Simulation summary

[r2SCAN+rVV10] CaMg₂TeO₆ [R3, rhombohedral]: total spin moment = 0.00 μB/formula unit
[r²SCAN] Ni₃Ru [R3̄m, rhombohedral] (remark: another spin order may be lower): total spin moment = 2.53 μB/formula unit
[GGA-PBE] Na₃AlH₄I₂ [Cmcm, orthorhombic]: total spin moment = 0.00 μB/formula unit
[r²SCAN] Mn₂Fe₄Ga₂C [P4/mmm, tetragonal]: total spin moment = 16.50 μB/formula unit
[r2SCAN+rVV10] LaNi₂Au₃Sb₄ [P2₁/m, monoclinic]: total spin moment = 0.00 μB/formula unit
[r2SCAN+U] Ba₃PdV₄(PO₄)₈ [C2, monoclinic] (remark: the magnetic order is undecided): total spin moment = 2.00 μB/formula unit
[r²SCAN] Mo₁₂NiSi₃ [Pmmm, orthorhombic]: total spin moment = 0.00 μB/formula unit
[r2SCAN+U] ScWO₄ [P2/c, monoclinic]: total spin moment = 0.00 μB/formula unit
[HSE] RbCuMgSe₂ [I4̄m2, tetragonal]: total spin moment = 0.00 μB/formula unit
[GGA-PBE] YCuAs₂ [P4/nmm, tetragonal]: total spin moment = 0.00 μB/formula unit
[HSE] CuMnO3 [P-1]: total spin moment = 2.0 μB/formula unit
[LAK] CaVO₂ [R3̄m, rhombohedral] (remark: not the ground state): total spin moment = 3.0 μB/formula unit
[r²SCAN] Li5Ni9P7 [P-6]: total spin moment = 0.00 μB/formula unit
[r²SCAN] KLaSiS₄ [P2₁, monoclinic]: total spin moment = 0.00 μB/formula unit
[r2SCAN+rVV10] C₁₆H₁₈Br₂N₂NiO₂S₄ [P1̄, triclinic]: total spin moment = 2.00 μB/formula unit
[r2SCAN+rVV10] Tl₂MnGaSe₄ [I4̄, tetragonal]: total spin moment = 0.00 μB/formula unit